## CdCeCsSe₃ [Cmcm]
r2SCANh results
cell volume (24 atoms): 817.2 Å³
volume per atom: 34.05 Å³

## Pd₂La₂O₇ [Fd3̄m]
r²SCAN results
volume of the conventional unit cell (88 atoms): 1161 Å³

## Sc6As3P2S [C2/m]
r²SCAN results
unit-cell volume: 467.3 Å³
number of atoms in the cell: 24

## Ca3PbSe4 [P4/mmm]
PBEsol results
volume of the unit cell (8 atoms): 210.3 Å³
volume per atom: 26.29 Å³

## VMoF8 [P21]
r2SCAN+U+rVV10 results
conventional cell volume (Z = 2): 276.6 Å³

## SnGeSiTe₆ [Cc]
PBE results
unit cell volume (36 atoms): 1210 Å³

## GdHf3Ti8O23F [P1]
r²SCAN results
cell volume (36 atoms): 421.6 Å³
volume per atom: 11.71 Å³

## CdHgSeTe [P4̄m2]
PET-OMat-S (machine-learned potential) results
cell volume V: 267.4 Å³
number of formula units Z: 2